DFT results

* Co3Cu3Sn2 [R3m]: MACE-MPA-0 (machine-learned potential) unit cell volume (hexagonal axes) 360.6 Å³, number of atoms in the cell 24, volume per atom 15.02 Å³
* GeSb2Te4 [I-4m2]: PBEsol unit cell volume 429.9 Å³, number of atoms in the cell 14
* ScPd6In2 [P-62m]: PET-MAD-S 1.6 (machine-learned potential) unit cell volume 150.7 Å³, number of formula units Z 1
* ZrGeH2 [Pmm2]: PET-OMat-S (machine-learned potential) (remark: doubtful: it relaxed to a cell whose proportions differ from the given one's by over 8%) unit cell volume (12 atoms) 146.3 Å³
* Ge4CSi3 [P3m1]: SevenNet-0 (machine-learned potential) (remark: doubtful: it relaxed to a cell whose proportions differ from the given one's by over 8%) unit cell volume 149.6 Å³, number of formula units Z 1
* CdMn2ZnTe4 [R3m]: PBE unit cell volume (hexagonal axes, 24 atoms) 778.9 Å³
* Ag2Cu3CoSn2 [Pm]: r2SCAN unit cell volume 122.8 Å³, number of formula units Z 1
* Sr2CaS3 [P-3m1]: WC unit cell volume (Z = 1) 151.8 Å³, volume per atom 25.30 Å³
* Sn2Cu [I4/mcm]: PBEsol unit cell volume 244.1 Å³, number of atoms in the cell 12
* Al4PAs2Sb [P-4m2]: r2SCAN unit cell volume 190.2 Å³, number of atoms in the cell 8, volume per atom 23.77 Å³
* LiGeP [R3m]: PBEsol unit cell volume (hexagonal axes) 166.0 Å³, number of atoms in the cell 9
* LiSrBr3 [Cmcm]: r²SCAN+rVV10 unit cell volume (20 atoms) 525.4 Å³
* Ba2MgP2 [Cmc21]: HSE06 unit cell volume 608.5 Å³, number of atoms in the cell 20
* MgV2N3 [P63/mcm]: r2SCAN unit cell volume 209.8 Å³, number of atoms in the cell 24
* KTlCdSnS4 [I222]: r2SCAN unit cell volume (Z = 2) 414.6 Å³
* RaMn2O4 [P21/m]: r²SCAN+U unit cell volume (14 atoms) 203.6 Å³
* ZnHfTa2O8 [C2/c]: r2SCAN unit cell volume 554.4 Å³, number of atoms in the cell 48
* GaAl5SbAs5 [P3m1]: r2SCAN unit cell volume (12 atoms) 286.9 Å³
* Ba2PbF6 [Immm]: PBEsol unit cell volume 333.3 Å³, number of atoms in the cell 18
* CsRbVF2Br4 [I-4m2]: MACE-MPA-0+D3(BJ) (machine-learned potential) (remark: doubtful: it relaxed to a cell whose proportions differ from the given one's by over 8%) unit cell volume 562.2 Å³, number of formula units Z 2
* Ca3Pd2Zn9 [Immm]: r2SCAN unit cell volume (Z = 2) 502.9 Å³
* MAX-phase Nb2GeC: PBEsol unit cell volume 112.5 Å³, number of formula units Z 2, volume per atom 14.06 Å³
* BaZn2GaSi [I4mm]: TM (remark: doubtful: the cell isn't fully relaxed) unit cell volume (10 atoms) 202.9 Å³
* TaNb3Zn4 [I4mm]: SevenNet-0 (machine-learned potential) (remark: doubtful: it relaxed to a cell whose proportions differ from the given one's by over 8%) unit cell volume 270.2 Å³, number of formula units Z 2, volume per atom 16.89 Å³
* Cr4Sb2P3 [Pm]: r²SCAN+rVV10 unit cell volume 1225 Å³, number of atoms in the cell 72
* FePb2TaO6 [Fm-3m]: PET-OMat-S (machine-learned potential) unit cell volume (Z = 4) 506.6 Å³
* D022 NbPd3 [I4/mmm]: r2SCAN unit cell volume 122.2 Å³, number of atoms in the cell 8, volume per atom 15.27 Å³
* CeOs4P12 [Im-3]: r²SCANh unit cell volume (Z = 2) 525.3 Å³
* Be12V [I4/mmm]: PBEsol unit cell volume 213.4 Å³, number of formula units Z 2
* Bi6Sb4SeS [C2/m]: r2SCAN unit cell volume 729.7 Å³, number of atoms in the cell 24
* CaLaAlO4 [I4mm]: PBE unit cell volume 172.6 Å³, number of atoms in the cell 14
* Sr2NiWO6 [I4/m]: r²SCAN+U+rVV10 unit cell volume 243.4 Å³, number of formula units Z 2